We ran the study of adsorption in HSE06 (starting from r2SCAN's structures) on Fe2Mo3O12(100) in Ia-3d and found that its OH adsorption energy (HSE06) is 2.15 eV.